{"compound": "tetragonal LuFeSi", "space_group": "P4/nmm", "method": "HSE", "C33 [GPa]": 152.1, "C44 [GPa]": 56.10, "ν (Hill average)": 0.228, "polycrystalline longitudinal sound velocity [km/s]": 5.005, "transverse sound velocity v_t of the polycrystalline aggregate [km/s]": 2.972, "elastic-constant Debye temperature T_D [K]": 384.1}
{"compound": "VGa3", "space_group": "I4/mmm", "method": "HSE", "C33 [GPa]": 264.9, "C44 [GPa]": 84.03, "ν (Hill average)": 0.215, "polycrystalline longitudinal sound velocity [km/s]": 5.837, "transverse sound velocity v_t of the polycrystalline aggregate [km/s]": 3.516, "elastic-constant Debye temperature T_D [K]": 475.8}